DFT results

Crystal & Space group & Method & CIELAB lightness L* & a* & b* value & CIELAB chroma \\
\hline
cubic Au$_{3}$Sb & #221 & r²SCAN & 85 & 0.00 & -1 & 1 \\
ErPt2 & Fd-3m & r²SCAN & 82 & -6 & -5 & 8 \\
hcp technetium & - & r²SCAN & 84 & 1 & 0.00 & 1 \\
tetragonal Ir$_{4}$CuAl$_{5}$ & #123 & r²SCAN & 77 & 1 & 6 & 6 \\
tetragonal Au$_{2}$Zn$_{2}$Sb & #139 & r²SCAN & 86 & 0.00 & 2 & 2 \\
orthorhombic TmNiAl$_{4}$ & #63 & r²SCAN & 81 & -1 & -1 & 1 \\
orthorhombic SrLaAuSi$_{3}$ & #69 & r²SCAN & 72 & -2 & 1 & 2 \\
SrPtGa2Si & Imm2 & r²SCAN & 77 & -4 & -3 & 5 \\
monoclinic Ni$_{7}$Ge$_{3}$ & #12 & r²SCAN & 80 & 0.00 & 8 & 8 \\
orthorhombic BaNiHfS$_{3}$ & #63 & r²SCAN & 68 & -3 & 5 & 6 \\
tetragonal MgNiSn$_{4}$ & #140 & r²SCAN & 86 & 0.00 & -1 & 1 \\
orthorhombic Sr$_{2}$Au$_{3}$Bi & #69 & r²SCAN & 73 & 6 & 2 & 6 \\
orthorhombic Ti$_{5}$NbRu$_{6}$ & #71 & r²SCAN & 81 & 1 & -4 & 4 \\
Ti3IrAl2C & Fd-3m & r²SCAN & 75 & 0.00 & 2 & 2 \\
tetragonal Sr$_{2}$CoN & #123 & r²SCAN+rVV10 & 71 & -5 & -2 & 5 \\
hexagonal LaPdAu$_{4}$ & #187 & r²SCAN & 77 & 1 & 2 & 2 \\